DFT results

Calculations on Tl2HgCl8 in C2/m (orbitals: Cl Hg Tl) with r2SCAN+rVV10 yield a theoretical difference between the minimum direct gap and the fundamental band gap of the freestanding monolayer of 0.00 eV, a monolayer ionization potential of 7.94 eV, a vacuum-level shift from one side of a freestanding layer to the other of 0.00 eV, a theoretical band gap increase from bulk to freestanding monolayer of 0.54 eV and a net sheet magnetisation of a free-standing layer of 0 μB per nm².
Calculations on Na2WO4 in P6_3/mmc with r2SCANh yield a theoretical direct gap Eg^dir of 6.30 eV, a theoretical band gap with SOC of 6.30 eV, a density of 5.15 g/cm³ and a ΔE vs. competing phases of 26 meV atom⁻¹.
Calculations on CsPmTiSe4 in P2_1/m with r2SCAN+rVV10 shifted to the HSE06 gap (remark: 4f levels left out) yield a theoretical absorption onset relative to the band gap of 0.13 eV, a direct absorption edge (α = 10 μm⁻¹) of 2.89 eV, a direct-transition absorption coefficient α(589 nm) of 0.00 per μm and an ideal PCE at 0.5 μm absorber thickness (direct transitions only) of 9.4 %.
Calculations on Cs3Ta(O2)4 in I-42m with r2SCAN yield a C11 of 65.1 GPa, a C12 of 22.7 GPa, a C13 of 15.9 GPa, a C33 of 43.7 GPa, a C44 of 8.7 GPa and a C66 of 9.0 GPa.
With r2SCAN, we obtain for Cs3Ba4(CO3)3F5 in P63mc an in-plane electron effective mass m*ab of 1.4 m₀ and a me*[001] of 2.7 m₀.
Calculations on In40O60 glass with r2SCAN+rVV10 (remark: a learned potential made the glass) yield a density of 7.04 g/cm³.
With PBEsol with the coupling to phonons, we obtain for Sn4SbTe3 in I4/mmm a Sommerfeld constant γ of 14.47 mJ/(mol K²).
Calculations on RuO2(110)/tetragonal PbTiO3(100) with r2SCAN+rVV10 yield a shortest nearest-neighbor distance across the interface of 1.85 Å and an interfacial dipole shift of 0.63 eV.
With r2SCAN+U, we obtain for a NiMnP2O7(20-1) slab in C2 (outermost layer O, subsurface O, a half layer of NiMnP2O2 and O) a sphere-integrated magnetic moment of the topmost nickel atoms of 1.63 μB and a sphere-integrated magnetic moment of the topmost manganese atoms of 3.99 μB.
Calculations on NiP on ZnTe(001) with r2SCAN with HSE06 band edges (remark: this method failed its lab check) yield an electron Schottky barrier of 1.09 eV and a hole Schottky barrier of 0.87 eV.
Calculations on SrCaIr2 in Amm2 with r2SCAN yield a first-neighbor distance r(Ir–Ir) of 2.39 Å, a Ca–Ir nearest-neighbor distance of 2.94 Å and a Sr–Ir nearest-neighbor distance of 3.02 Å.
With PET-OMat-S (machine-learned potential), we obtain for GaAs in I4mm a lowest optical-branch frequency at the BZ center (negative for an imaginary mode) of 137.5 cm⁻¹.
With r2SCAN+U, we obtain for BiNi2InO6 in R3 a bismuth electric field gradient (Vzz) of 8.96 ×10²¹ V/m², a Bi quadrupolar asymmetry parameter ηQ of 0.00, a size of the Bi NMR quadrupolar coupling CQ of 91.5 MHz, a highest-frequency Bi NQR line of 15.2 MHz, an indium electric field gradient (Vzz) of 6.68 ×10²¹ V/m² and an In quadrupolar asymmetry parameter ηQ of 0.00.
Calculations on CuAl7 in Fm-3m with r2SCAN yield a bulk modulus K of 99 GPa.
Calculations on Ba3Sr2InAl5 in P-6m2 with r2SCAN yield a plasma frequency of 2.26 eV, a Fermi-surface rms average of vF of 3.49 ×10⁵ m/s, a product of resistivity and mean free path of 37.6 ×10⁻¹⁶ Ω m², a minimum plasma frequency of 1.98 eV, a max. plasma freq. of 2.39 eV and a product of resistivity and electron mean free path along the most favourable axis of 33.5 ×10⁻¹⁶ Ω m².
Calculations on In2AlP3 in I-4m2 (T/K = 600) with r2SCAN yield a 50% quantile of the κL-weighted phonon frequency distribution for a 100 nm grain size of 71 cm⁻¹ and a 90% quantile of the κL-weighted phonon frequency distribution for a 100 nm grain size of 176 cm⁻¹.